First-principles data

With r2SCAN+U, we obtain for tetragonal MgMnGaO₄ (space group P4₁22, No. 91) a unit cell volume (28 atoms) of 297.6 Å³ and a volume per atom of 10.63 Å³. With MS2, we obtain for cubic Zr₃Pt (space group Pm3̄n, No. 223) a volume of the conventional unit cell of 158.4 Å³ and a number of atoms in the cell of 8. Calculations on trigonal Cs₃Sr₂PbBr₉ (space group P3̄m1, No. 164) with r2SCAN+rVV10 yield a unit cell volume of 618.8 Å³ and a number of formula units Z of 1. With PET-MAD-S 1.6 (machine-learned potential), we obtain for monoclinic InAl₃N₂As₂ (space group Pm, No. 6) a cell volume of 138.3 Å³ and a number of atoms in the cell of 8.